Sc2Mg3Ag2Au [P-4m2] was studied in r²SCAN, where its interband imaginary permittivity ε″ at 3 eV equals 8.1 and its interband imaginary permittivity ε″ at 5 eV equals 7.9.
Ca5Cd3 [P4/mmm] was studied in r²SCAN, where its interband imaginary permittivity ε″ at 0.5 eV equals 41, its interband imaginary permittivity ε″ at 0.75 eV equals 33, its interband imaginary permittivity ε″ at 1 eV equals 19, its interband imaginary permittivity ε″ at 1.25 eV equals 15, its interband imaginary permittivity ε″ at 1.5 eV equals 11 and its interband imaginary permittivity ε″ at 2 eV equals 3.0.
Within r²SCAN, Ba2Zn3GaGe4 [P-4m2] is found to have an interband imaginary permittivity ε″ at 0.5 eV of 27, an interband imaginary permittivity ε″ at 0.75 eV of 17, an interband imaginary permittivity ε″ at 1 eV of 14, an interband imaginary permittivity ε″ at 1.25 eV of 14, an interband imaginary permittivity ε″ at 1.5 eV of 17 and an interband imaginary permittivity ε″ at 2 eV of 22.
Within r²SCAN, Ni8BAs2 [C2/m] is found to have an interband imaginary permittivity ε″ at 0.5 eV of 57, an interband imaginary permittivity ε″ at 0.75 eV of 49, an interband imaginary permittivity ε″ at 1 eV of 40, an interband imaginary permittivity ε″ at 1.25 eV of 30, an interband imaginary permittivity ε″ at 1.5 eV of 26 and an interband imaginary permittivity ε″ at 2 eV of 18.
Within r²SCAN, Ga7Sn6 [R-3m] is found to have an interband imaginary permittivity ε″ at 3 eV of 7.9 and an interband imaginary permittivity ε″ at 5 eV of 1.7.
Hf2Be17 [R-3m] was studied in r²SCAN, where its interband imaginary permittivity ε″ at 0.5 eV equals 49, its interband imaginary permittivity ε″ at 0.75 eV equals 35, its interband imaginary permittivity ε″ at 1 eV equals 27, its interband imaginary permittivity ε″ at 1.25 eV equals 25, its interband imaginary permittivity ε″ at 1.5 eV equals 23 and its interband imaginary permittivity ε″ at 2 eV equals 20.
Within r²SCAN, LaHfRh2 [Cmcm] is found to have an interband imaginary permittivity ε″ at 3 eV of 14 and an interband imaginary permittivity ε″ at 5 eV of 11.
Within r²SCAN, Y2Rh2Pd [P4/mbm] is found to have an interband imaginary permittivity ε″ at 3 eV of 16 and an interband imaginary permittivity ε″ at 5 eV of 7.6.
Within r²SCAN, Y6C2Se2S [C2/m] is found to have an interband imaginary permittivity ε″ at 3 eV of 5.8 and an interband imaginary permittivity ε″ at 5 eV of 6.5.
Cu2Au2Ga [Cmc21] was studied in r²SCAN, where its interband imaginary permittivity ε″ at 0.5 eV equals 113, its interband imaginary permittivity ε″ at 0.75 eV equals 68, its interband imaginary permittivity ε″ at 1 eV equals 41, its interband imaginary permittivity ε″ at 1.25 eV equals 29, its interband imaginary permittivity ε″ at 1.5 eV equals 24 and its interband imaginary permittivity ε″ at 2 eV equals 17.
Within r²SCAN, TiTaMnCo [P4mm] is found to have an interband imaginary permittivity ε″ at 3 eV of 29 and an interband imaginary permittivity ε″ at 5 eV of 15.
Nb3AlC [Cmcm] was studied in r²SCAN, where its interband imaginary permittivity ε″ at 3 eV equals 16 and its interband imaginary permittivity ε″ at 5 eV equals 10.
Mg2TaIr3 [Cmmm] was studied in r²SCAN, where its interband imaginary permittivity ε″ at 3 eV equals 16 and its interband imaginary permittivity ε″ at 5 eV equals 12.
Within r²SCAN, Sc2MgAg [Fm-3m] is found to have an interband imaginary permittivity ε″ at 0.5 eV of 45, an interband imaginary permittivity ε″ at 0.75 eV of 20, an interband imaginary permittivity ε″ at 1 eV of 18, an interband imaginary permittivity ε″ at 1.25 eV of 15, an interband imaginary permittivity ε″ at 1.5 eV of 11 and an interband imaginary permittivity ε″ at 2 eV of 12.
MgZrAu6 [C2/m] was studied in r²SCAN, where its interband imaginary permittivity ε″ at 0.5 eV equals 52, its interband imaginary permittivity ε″ at 0.75 eV equals 43, its interband imaginary permittivity ε″ at 1 eV equals 42, its interband imaginary permittivity ε″ at 1.25 eV equals 46, its interband imaginary permittivity ε″ at 1.5 eV equals 32 and its interband imaginary permittivity ε″ at 2 eV equals 21.
ZrRh6In5 [Cmmm] was studied in r²SCAN, where its interband imaginary permittivity ε″ at 3 eV equals 13 and its interband imaginary permittivity ε″ at 5 eV equals 8.9.
Within r²SCAN, LaNiZn2Ga [Imm2] is found to have an interband imaginary permittivity ε″ at 3 eV of 9.2 and an interband imaginary permittivity ε″ at 5 eV of 6.9.
Within r2SCAN+rVV10, Zr2Te3 [R-3] is found to have an interband imaginary permittivity ε″ at 3 eV of 9.1 and an interband imaginary permittivity ε″ at 5 eV of 10.
Y4Co7Si6 [Im-3m] was studied in r²SCAN, where its interband imaginary permittivity ε″ at 3 eV equals 11 and its interband imaginary permittivity ε″ at 5 eV equals 8.0.
Ta6RhSn [Pm-3] was studied in r²SCAN, where its interband imaginary permittivity ε″ at 3 eV equals 17 and its interband imaginary permittivity ε″ at 5 eV equals 12.
Y3Rh2Si3 [Cmcm] was studied in r²SCAN, where its interband imaginary permittivity ε″ at 3 eV equals 12 and its interband imaginary permittivity ε″ at 5 eV equals 7.9.
Within r²SCAN, DyPdIn [P-62m] is found to have an interband imaginary permittivity ε″ at 0.5 eV of 33, an interband imaginary permittivity ε″ at 0.75 eV of 27, an interband imaginary permittivity ε″ at 1 eV of 27, an interband imaginary permittivity ε″ at 1.25 eV of 30, an interband imaginary permittivity ε″ at 1.5 eV of 18 and an interband imaginary permittivity ε″ at 2 eV of 15.
Within r2SCAN+rVV10, HfBi4 [P4/mcc] is found to have an interband imaginary permittivity ε″ at 0.5 eV of 84, an interband imaginary permittivity ε″ at 0.75 eV of 53, an interband imaginary permittivity ε″ at 1 eV of 36, an interband imaginary permittivity ε″ at 1.25 eV of 28, an interband imaginary permittivity ε″ at 1.5 eV of 27 and an interband imaginary permittivity ε″ at 2 eV of 25.
YZr4S8 [R-3m] was studied in r²SCAN, where its interband imaginary permittivity ε″ at 3 eV equals 6.5 and its interband imaginary permittivity ε″ at 5 eV equals 5.6.
Within r2SCAN+rVV10, Ba4AsSBr2 [P2/m] is found to have an interband imaginary permittivity ε″ at 0.5 eV of 0.35, an interband imaginary permittivity ε″ at 0.75 eV of 0.12, an interband imaginary permittivity ε″ at 1 eV of 0.16, an interband imaginary permittivity ε″ at 1.25 eV of 0.22, an interband imaginary permittivity ε″ at 1.5 eV of 0.21 and an interband imaginary permittivity ε″ at 2 eV of 0.58.
Within r²SCAN, Ca2Au2Al6Si3 [I4mm] is found to have an interband imaginary permittivity ε″ at 3 eV of 21 and an interband imaginary permittivity ε″ at 5 eV of 6.8.
Within r²SCAN, Pd4Cu3Ag [P4/mmm] is found to have an interband imaginary permittivity ε″ at 0.5 eV of 27, an interband imaginary permittivity ε″ at 0.75 eV of 24, an interband imaginary permittivity ε″ at 1 eV of 28, an interband imaginary permittivity ε″ at 1.25 eV of 26, an interband imaginary permittivity ε″ at 1.5 eV of 23 and an interband imaginary permittivity ε″ at 2 eV of 17.
Within r²SCAN, TiNb3 [P4/mmm] is found to have an interband imaginary permittivity ε″ at 0.5 eV of 129, an interband imaginary permittivity ε″ at 0.75 eV of 71, an interband imaginary permittivity ε″ at 1 eV of 35, an interband imaginary permittivity ε″ at 1.25 eV of 25, an interband imaginary permittivity ε″ at 1.5 eV of 19 and an interband imaginary permittivity ε″ at 2 eV of 15.
YSc2Al2 [Cmcm] was studied in r²SCAN, where its interband imaginary permittivity ε″ at 3 eV equals 15 and its interband imaginary permittivity ε″ at 5 eV equals 5.7.
Within r²SCAN, Sc5Rh4Ir [P4/mmm] is found to have an interband imaginary permittivity ε″ at 0.5 eV of 93, an interband imaginary permittivity ε″ at 0.75 eV of 60, an interband imaginary permittivity ε″ at 1 eV of 50, an interband imaginary permittivity ε″ at 1.25 eV of 28, an interband imaginary permittivity ε″ at 1.5 eV of 19 and an interband imaginary permittivity ε″ at 2 eV of 10.
Within r²SCAN, Ba2Zn4InSn3 [P-4m2] is found to have an interband imaginary permittivity ε″ at 3 eV of 18 and an interband imaginary permittivity ε″ at 5 eV of 5.1.
SrNi10P6 [Pnma] was studied in r²SCAN, where its interband imaginary permittivity ε″ at 3 eV equals 9.5 and its interband imaginary permittivity ε″ at 5 eV equals 6.8.